Simulation summary

Formula & Symmetry & Theory & Result \\
\hline
Pb₆SSeTe₄ & Cm & DFT-PBEsol & unit cell volume 749.5 Å³; number of atoms in the cell 24 \\
Cm$_{2}$MoO$_{6}$ & P2/c & r2SCAN+U & unit cell volume 482.4 Å³; number of atoms in the cell 36 \\
GaFeLa$_{2}$C & P4/mmm & r2SCAN+rVV10 & cell volume (Z = 1) 107.6 Å³ \\
Si$_{2}$TeSe$_{2}$ & Cc & r2SCAN+rVV10 & volume of the unit cell 659.2 Å³; number of formula units Z 4; volume per atom 32.96 Å³ \\
K$_{2}$SnO$_{6}$H$_{6}$ & R$\bar{3}$ & DFT-PBE & unit cell volume (hexagonal axes) 497.7 Å³; number of atoms in the cell 45 \\
Sc$_{3}$KO$_{5}$ & Cmcm & r2SCAN+rVV10 & volume of the unit cell (Z = 4) 450.0 Å³ \\
Be$_{2}$MgO$_{3}$ & P3m1 & DFT-r2SCAN & unit-cell volume (Z = 1) 50.82 Å³ \\
BeLi$_{2}$Si$_{4}$C$_{8}$ & Imm2 & DFT-r2SCAN & volume of the unit cell (Z = 2) 447.3 Å³ \\